First-principles data

DFT-r2SCAN predicts that LiTaO3 (P21/c) has a magnetic moment of 0.0 Bohr magnetons per atom. DFT-r2SCAN gives Sr3Bi2O (Pbam) a magnetic moment of 0.0 Bohr magnetons per atom.